First-principles data

Cd3Zn3STe5 in P3m1 | Stillinger-Weber (force field) | unit cell volume (Z = 1) 354.2 Å³ | volume per atom 29.52 Å³
Ag1 Br5 Cl1 Cs2 Si1 in I4mm, No. 107 | HSE03 (remark: doubtful: this method may have relaxed the cell to another structure than the given one) | unit cell volume (20 atoms) 646.5 Å³
Bi2 S2 Te1 in Immm, No. 71 | rev-vdW-DF2 | conventional cell volume 338.8 Å³ | number of atoms in the cell 10 | volume per atom 33.88 Å³
Cd1 Hg4 Se5 in R3m, No. 160 | Stillinger-Weber (force field) | unit-cell volume (hexagonal axes) 841.6 Å³ | number of formula units Z 3
Ba2 Sr1 Te3 in P-3m1, No. 164 | PET-MAD-S 1.6+D3(BJ) (machine-learned potential) | cell volume 244.4 Å³ | number of formula units Z 1 | volume per atom 40.73 Å³
EuHfO2S in P4/mmm | MACE-MPA-0 (machine-learned potential) | cell volume V 86.55 Å³ | number of atoms in the cell 5
defect chalcopyrite ZnGa2S4 in I-4 | PBE+D4 | cell volume 285.6 Å³ | number of formula units Z 2
Cr1 O8 Rb1 S2 in P-3, No. 147 | PET-OMat-S (machine-learned potential) | unit cell volume (Z = 1) 178.4 Å³
Ba1 Ca1 O6 Ti2 in P4mm, No. 99 | optB88-vdW | unit cell volume 124.1 Å³ | number of formula units Z 1
Ag1 Mg1 Te4 Zn2 in Ama2, No. 40 | HSE06 hybrid DFT | unit cell volume (32 atoms) 984.4 Å³ | volume per atom 30.76 Å³
W4Mo in Fmmm | EAM (force field) | conventional cell volume 316.9 Å³ | number of formula units Z 4 | volume per atom 15.84 Å³
BN in F-43m | r2SCAN+rVV10 | cell volume 46.96 Å³ | number of atoms in the cell 8 | volume per atom 5.870 Å³